According to r2SCAN with spin–orbit coupling, negative charge carriers (e⁻) in AgCuIn2Te4 [No. 121] (remark: The undoped crystal's own electrons and holes change the coefficient by 10 μV/K or more up to 10¹⁹ per cm³ at 600 K and up to 10¹⁹ at 900 K, and the second set's often at heavier doping and lower temperature too. Those values hang on the gap, and on giving electrons and holes the same relaxation time. r2SCAN usually makes a gap too narrow. HSE06 gives these bands a gap of 0.52 eV) has a Seebeck coefficient (1e+18 cm⁻³ doping, 900 K) of -124 μV/K, a Seebeck coefficient (1e+19 cm⁻³ doping, 900 K) of -171 μV/K and a Seebeck coefficient (1e+20 cm⁻³ doping, 900 K) of -137 μV/K.
At the HSE06 with spin–orbit coupling level, electrons in K2Ca(CO3)2 [R-3m] shows a Seebeck coefficient (1e+18 cm⁻³ doping, 900 K) of -613 μV/K, a Seebeck coefficient (1e+19 cm⁻³ doping, 900 K) of -416 μV/K, a Seebeck coefficient (1e+20 cm⁻³ doping, 900 K) of -230 μV/K and a Seebeck coefficient (1e+21 cm⁻³ doping, 900 K) of -104 μV/K.
According to r2SCAN with spin–orbit coupling, negative charge carriers (e⁻) in L21 Fe2TiSi (remark: The undoped crystal's own electrons and holes change the coefficient by 10 μV/K or more up to 10¹⁸ per cm³ at 600 K and up to 10²⁰ at 900 K, and the second set's often at heavier doping and lower temperature too. Those values, of which some even have their sign reversed, hang on the gap, and on giving electrons and holes the same relaxation time) has a Seebeck coefficient (1e+18 cm⁻³ doping, 900 K) of 185 μV/K, a Seebeck coefficient (1e+19 cm⁻³ doping, 900 K) of -159 μV/K, a Seebeck coefficient (1e+20 cm⁻³ doping, 900 K) of -468 μV/K and a Seebeck coefficient (1e+21 cm⁻³ doping, 900 K) of -284 μV/K.
At the HSE06 with spin–orbit coupling level, negative charge carriers (e⁻) in SrMgZnF6 [No. 163] shows a Seebeck coefficient (1e+18 cm⁻³ doping, 900 K) of -559 μV/K, a Seebeck coefficient (1e+19 cm⁻³ doping, 900 K) of -362 μV/K and a Seebeck coefficient (1e+20 cm⁻³ doping, 900 K) of -178 μV/K.
According to r2SCAN with spin–orbit coupling, electrons in LiNbO3-type PbZnO3 [R3c] (remark: The undoped crystal's own electrons and holes change the coefficient by 10 μV/K or more up to 10¹⁸ per cm³ at 300 K, up to 10¹⁹ at 600 K and up to 10¹⁹ at 900 K, and the second set's often at heavier doping and lower temperature too. Those values hang on the gap, and on giving electrons and holes the same relaxation time. r2SCAN usually makes a gap too narrow. HSE06 gives these bands a gap of 1.19 eV) has a Seebeck coefficient (1e+18 cm⁻³ doping, 900 K) of -120 μV/K, a Seebeck coefficient (1e+19 cm⁻³ doping, 900 K) of -121 μV/K and a Seebeck coefficient (1e+20 cm⁻³ doping, 900 K) of -84 μV/K.
At the r2SCAN with spin–orbit coupling level, negative charge carriers (e⁻) in LaAlO3 [No. 140] shows a Seebeck coefficient (1e+18 cm⁻³ doping, 900 K) of -569 μV/K, a Seebeck coefficient (1e+19 cm⁻³ doping, 900 K) of -372 μV/K, a Seebeck coefficient (1e+20 cm⁻³ doping, 900 K) of -186 μV/K and a Seebeck coefficient (1e+21 cm⁻³ doping, 900 K) of -66 μV/K.
At the r2SCAN with spin–orbit coupling level, holes in In2AlAsSe3 [Cm] (remark: The undoped crystal's own electrons and holes change the coefficient by 10 μV/K or more up to 10¹⁸ per cm³ at 900 K, and the second set's often at heavier doping and lower temperature too. Those values hang on the gap, and on giving electrons and holes the same relaxation time. r2SCAN usually makes a gap too narrow. HSE06 gives these bands a gap of 1.36 eV) shows a Seebeck coefficient (1e+18 cm⁻³ doping, 900 K) of 498 μV/K, a Seebeck coefficient (1e+19 cm⁻³ doping, 900 K) of 486 μV/K, a Seebeck coefficient (1e+20 cm⁻³ doping, 900 K) of 290 μV/K and a Seebeck coefficient (1e+21 cm⁻³ doping, 900 K) of 97 μV/K.
According to HSE06 with spin–orbit coupling, hole transport in HfGe2F8 [No. 12] has a Seebeck coefficient (1e+18 cm⁻³ doping, 900 K) of 810 μV/K, a Seebeck coefficient (1e+19 cm⁻³ doping, 900 K) of 612 μV/K, a Seebeck coefficient (1e+20 cm⁻³ doping, 900 K) of 413 μV/K and a Seebeck coefficient (1e+21 cm⁻³ doping, 900 K) of 213 μV/K.
At the r2SCAN with spin–orbit coupling level, negative charge carriers (e⁻) in TiP2S6 [No. 43] (remark: The undoped crystal's own electrons and holes change the coefficient by 10 μV/K or more up to 10¹⁸ per cm³ at 900 K, and the second set's often at heavier doping and lower temperature too. Those values hang on the gap, and on giving electrons and holes the same relaxation time. r2SCAN usually makes a gap too narrow. HSE06 gives these bands a gap of 2.38 eV) shows a Seebeck coefficient (1e+18 cm⁻³ doping, 900 K) of -777 μV/K, a Seebeck coefficient (1e+19 cm⁻³ doping, 900 K) of -592 μV/K, a Seebeck coefficient (1e+20 cm⁻³ doping, 900 K) of -394 μV/K and a Seebeck coefficient (1e+21 cm⁻³ doping, 900 K) of -193 μV/K.
At the r2SCAN with spin–orbit coupling level, negative charge carriers (e⁻) in SrMgSi [No. 62] (remark: The undoped crystal's own electrons and holes change the coefficient by 10 μV/K or more up to 10¹⁸ per cm³ at 300 K, up to 10¹⁹ at 600 K and up to 10²⁰ at 900 K, and the second set's often at heavier doping and lower temperature too. Those values hang on the gap, and on giving electrons and holes the same relaxation time. r2SCAN usually makes a gap too narrow. HSE06 gives these bands a gap of 0.35 eV) shows a Seebeck coefficient (1e+18 cm⁻³ doping, 900 K) of -59 μV/K, a Seebeck coefficient (1e+19 cm⁻³ doping, 900 K) of -113 μV/K, a Seebeck coefficient (1e+20 cm⁻³ doping, 900 K) of -234 μV/K and a Seebeck coefficient (1e+21 cm⁻³ doping, 900 K) of -131 μV/K.
According to HSE06 with spin–orbit coupling, negative charge carriers (e⁻) in Bi2S3 [No. 167] has a Seebeck coefficient (1e+18 cm⁻³ doping, 900 K) of -115 μV/K, a Seebeck coefficient (1e+19 cm⁻³ doping, 900 K) of -507 μV/K, a Seebeck coefficient (1e+20 cm⁻³ doping, 900 K) of -327 μV/K and a Seebeck coefficient (1e+21 cm⁻³ doping, 900 K) of -134 μV/K.
According to HSE06 with spin–orbit coupling, electrons in Sr6Se5 [C2/m] has a Seebeck coefficient (1e+18 cm⁻³ doping, 900 K) of -376 μV/K, a Seebeck coefficient (1e+19 cm⁻³ doping, 900 K) of -403 μV/K, a Seebeck coefficient (1e+20 cm⁻³ doping, 900 K) of -262 μV/K and a Seebeck coefficient (1e+21 cm⁻³ doping, 900 K) of -89 μV/K.